{"formula": "Mo3Al", "sg": "Immm", "xc": "DFT (PBEsol)", "bulk elastic modulus [GPa]": 229}
{"formula": "Gd2NiRu3", "sg": "P63/mmc", "xc": "r2SCAN meta-GGA", "bulk elastic modulus [GPa]": 158}
{"formula": "NiPt3Al4", "sg": "R3", "xc": "r2SCAN meta-GGA", "bulk elastic modulus [GPa]": 194}
{"formula": "Lu3Be2Si3", "sg": "Cmcm", "xc": "r2SCAN meta-GGA", "bulk elastic modulus [GPa]": 98}
{"formula": "Cu6TaVS8", "sg": "P-4m2", "xc": "r2SCAN meta-GGA", "bulk elastic modulus [GPa]": 44}
{"formula": "MgCdZn2S4", "sg": "I-4", "xc": "r2SCAN meta-GGA", "bulk elastic modulus [GPa]": 69}
{"formula": "Y2CoRuGa", "sg": "Imm2", "xc": "r2SCAN meta-GGA", "bulk elastic modulus [GPa]": 96}
{"formula": "Sc5GeSe5", "sg": "C2/m", "xc": "PET-OMat-S (machine-learned potential)", "bulk elastic modulus [GPa]": 67}